First-principles data

1. ZrO2 in P42/nmc, +3% biaxial strain in the (001) plane: GW (G₀W₀@PBE) calculated band gap 4.86 eV [measured: unstrained ZrO2 (tetragonal, P42/nmc): band gap = 5.8 eV]
2. K2Zn(N3)4 in #121, gap: G0W0: the Bethe-Salpeter equation (on r2SCAN's bands) Bethe-Salpeter binding energy Eb of the first singlet exciton 2.892 eV, E(first bright exciton) − E(S1) 1834 meV, offset above S1 of the lowest singlet exciton that is not optically dark 376 meV, total oscillator strength density of the lowest-lying bright exciton 0.68 per nm³, oscillator strength of the first bright exciton along its strongest polarization direction 1.0 per nm³, energy of the lowest singlet exciton relative to the lowest triplet 969.9 meV
3. Cs2Ca2W3O12 in P213: r2SCAN meta-GGA calculated density 4.66 g cm⁻³, energy relative to competing phases 21 meV atom⁻¹, atomization energy per atom 6.01 eV atom⁻¹
4. NaCaPt2P2 in #164: DFT (PBE) volume 20.5 A^3/atom
5. RuIr3 in Pm-3m: PET-OMAD-S (machine-learned potential) Hill shear modulus 263.2 GPa, VRH-averaged elastic modulus E 639.2 GPa, highest Γ-point phonon frequency of the simulation cell 186.8 cm^-1, mixing energy relative to Ir and Ru in the Fm-3m structure -45.67 meV atom⁻¹, νH 0.214, vL (polycrystal) 5.972 km/s
6. Ca2V3O5 in #77: DFT (PBEsol) E_form -2.16 eV atom⁻¹
7. TiIr3 in I4/mmm: PET-OMAD-S (machine-learned potential) lowest optical phonon frequency at Γ (imaginary shown as negative) 116.3 cm^-1
8. NaBaN in #189: HSE06 hybrid DFT calculated minimum direct band gap 1.43 eV
9. Sr5Ta4O15 in P-3c1: r2SCAN meta-GGA calculated density 7.28 g cm⁻³, energy relative to competing phases -15 meV atom⁻¹, atomization energy per atom 6.80 eV atom⁻¹
10. Ba2O(CO3) in #42: r2SCAN meta-GGA calculated density 4.91 g cm⁻³, energy relative to competing phases 160 meV atom⁻¹, atomization energy per atom 5.67 eV atom⁻¹
11. fcc Ca in #225, shear strain of +3% between the [001] and [110] directions: r2SCAN meta-GGA average distance an electron travels between collisions at 300 K 24.57 nm
12. CoCuAl, (100) film, about 7 Å thick, with Ti for the outermost Al: DFT (PBE) calculated band gap 0.00 eV
13. SrTa4O11 in #182: r2SCAN meta-GGA (remark: without LO-TO splitting) ω_max(Γ) 904 cm^-1
14. Al3In2GaN6 in #1: DFT (PBE) ε(0) 10.9
15. HfNi2Si2 in #139: DFT (PBEsol) a-axis length 3.711 Å, unit-cell parameter c 9.604 Å, calculated density 8.840 g cm⁻³, average nearest-neighbor distance ⟨dNN⟩ 2.365 Å
16. Na2(H2O2)2(O2) in #12: HSE06 hybrid DFT high-frequency dielectric constant ε∞ 1.88, lowest optical phonon frequency ω_opt(Γ) 49 cm^-1, wavenumber of the highest vibrational mode at the Brillouin zone center with TO–LO splitting 2765 cm^-1
17. Li2HgO2 in #148: r2SCAN meta-GGA calculated density 6.16 g cm⁻³, energy relative to competing phases 111 meV atom⁻¹, atomization energy per atom 3.23 eV atom⁻¹
18. Tl(IO3)3 in #148: r2SCAN+rVV10 (remark: without LO-TO splitting) ω_max(Γ) 805 cm^-1
19. Li3Ag3Sn2 in Pmm2: DFT (PBE) lowest optical phonon frequency at Γ (imaginary shown as negative) 70.52 cm^-1
20. NpSbO in #129, face: (0 0 1): PET-OMat, on slabs that it relaxed and DFT didn't ⟨γ⟩_Wulff (MLIP-only slab relaxation) 0.49 J/m2, surface area contribution of the main facet family to the equilibrium morphology (slabs optimised with an ML potential alone) 31 %, flatness of the equilibrium crystal shape from slabs relaxed only with a machine-learned interatomic potential 1, elongation of the equilibrium crystal habit, based on surface slabs optimised with a machine-learned potential alone 1.15, sphericity Ψ of the Wulff construction from MLIP-relaxed slabs without DFT relaxation 0.92, percentage of {001} faces in the equilibrium morphology by area, from slabs optimized solely with a machine-learning force field 2 %
21. NaScS2 in #227, temperature: 300, bands: hse06, carriers: holes, doping: 19: derived from HSE06 and from r2SCAN's bands fitted to HSE06's (with spin-orbit coupling) calculated band gap including spin-orbit coupling 2.55 eV
22. AgI2Br2 in #166: r2SCAN meta-GGA C* 3, lightness index L* 57, color coordinate a* 0.00, CIE 1976 colour parameter b* -3, lowest of the three principal plasma energies 2.13 eV
23. cubic KOsO3: r2SCAN+rVV10 max. atomic moment 0.97 Bohr magnetons, volume magnetization μ0M 0.00 T, energy of the lowest non-ferromagnetic order relative to the ferromagnetic state -173 meV per magnetic atom
24. NbMoReS6 in #8, isolated sheet, 3L: r2SCAN+D3(BJ) energy of cleavage 0.46 J/m2